Task: estimate the hybrid DFT (HSE06) result for Mn3Ca4O10 (space group Pbca, No. 61).
Answer: max. abs. magnetic moment per Mn atom (within atomic spheres) 2.56 μB

Q: What does DFT (r2SCAN) give for Hf2SnC (space group R-3m)?
A: The free-carrier plasma energy without interband screening is 5.34 eV, the smallest eigenvalue of the unscreened plasma frequency tensor is 3.23 eV, the lowest bulk plasmon energy is 18.28 eV, the fraction of incident sunlight absorbed by an opaque specimen is 44 %, the VLT (10 nm film) is 30 % and the spectral width of the hyperbolic regime is 0.00 eV.

Task: estimate the r²SCAN+rVV10 result for CdHg2MgTe4 (space group I-42m, No. 121) (temp. 300 K).
Answer: cubic anharmonic force as a percentage of the harmonic force at classical thermal displacements 26, four-phonon share of heat-carrying phonon scattering in per cent 36 and percent of lattice heat conduction due to interband phonon tunneling 13

Task: estimate the r²SCAN+rVV10 result for C16H16ClNO2S (space group P-1, No. 2).
Answer: hole band mass in a direction inclined at 4° to [001] 11 m_e

Q: What does DFT (r2SCAN) give for Ti6NiPd5 (space group C2/m)?
A: The 3d-projected local density of states at the Fermi level per eV per titanium atom is 1.09, the 3d-projected local density of states at the Fermi level per eV per nickel atom is 0.62 and the 4d-projected local density of states at the Fermi level per eV per palladium atom is 0.26.

Task: estimate the r²SCAN+rVV10 result for InNaTeSe (space group Cc, No. 9).
Answer: principal EFG component Vzz at the Na site -0.47 ×10²¹ V/m², Na-site field-gradient asymmetry parameter 0.90, Na quadrupolar coupling constant CQ (absolute value) 1.19 MHz, highest-frequency Na NQR line 0.671 MHz, principal EFG component Vzz at the In site 8.05 ×10²¹ V/m² and In-site field-gradient asymmetry parameter 0.26

Q: What does DFT (r2SCAN) give for Sn2RuY2 (space group C2/m, No. 12)?
A: The free-carrier plasma energy without interband screening is 2.74 eV, the smallest eigenvalue of the unscreened plasma frequency tensor is 1.71 eV, the lowest bulk plasmon energy is 14.56 eV, the fraction of incident sunlight absorbed by an opaque specimen is 49 %, the VLT (10 nm film) is 31 % and the spectral width of the hyperbolic regime is 0.00 eV.

Q: What does r²SCAN+DMFT on the frontier bands at 600 K give for Tc2BiNaO6 (space group R32, No. 155) (bands: r2scan, kelvin: 600)?
A: The z component of the instantaneous local moment in frontier-band DMFT is 2.87 μB.

Q: What does DFT (r2SCAN) give for VTi2Si3 (space group Amm2, No. 38) (under 8 GPa)?
A: The lattice parameter a is 3.522 Å, the cell length b is 3.691 Å, the length of lattice vector c is 12.20 Å, the volumetric mass density is 4.836 g/cm3, the nearest-neighbor distance averaged over all atoms is 2.554 Å and the shortest center-to-vertex distance in the Ti coordination polyhedron is 2.551 Å.

Q: What does DFT (r2SCAN) give for Pt4Y (space group Imma, No. 74)?
A: The E_form is -0.8 eV/atom.

Q: What does r²SCAN+U give for Cr2CdTbO8 (space group I-4m2, No. 119)?
A: The cell volume per atom is 13 A^3/atom.

Task: estimate the hybrid DFT (HSE06) result for YInS3 (space group Pnma).
Answer: calculated bandgap 2.6 eV

Q: What does PET-OMat-S (machine-learned potential) give for Bi5InMg2 (space group I4/mmm, No. 139) (remark: doubtful: it relaxed to a cell whose proportions differ from the given one's by over 8%)?
A: The E_form is 0.0 eV/atom.

Q: What does DFT (r2SCAN) give for K2SnS2O8 (space group R-3m, No. 166)?
A: The effective mass of holes in the a–b plane is 1.6 m_e and the m*h,∥c is 18 m_e.

Task: estimate the DFT (r2SCAN) result for TiNi9Zn2 (space group P4/mmm).
Answer: logarithmic volume derivative of the magnetic moment 1.14 and incompressibility K 199 GPa

Q: What does r²SCAN+rVV10 give for TcTlLiCl6 (space group P-31c, No. 163)?
A: The average net Bader charge per Li atom is 0.91 e, the average net Bader charge per Tl atom is 0.81 e, the average net Bader charge per Tc atom is 1.73 e and the average net Bader charge per Cl atom is -0.57 e.